SrPt₄ZnSb [R-3]
functional: r2SCAN meta-GGA
colour CIELAB (L*): 82
colour CIELAB (a*): -3
colour CIELAB (b*): 5
colour CIELAB (C*): 6